{"compound": "CuBaSeF", "space_group": "No. 129", "method": "PBE", "volume of the unit cell [Å³]": 166.9, "number of formula units Z": 2}